At the r2SCAN+rVV10 level, alpha-lithium metagallate shows a conventional cell volume (hexagonal axes, Z = 3) of 104.5 Å³.

At the r2SCAN+rVV10 level, orthorhombic C2NbTh [Pnma, #62] shows a unit-cell volume (16 atoms) of 240.2 Å³.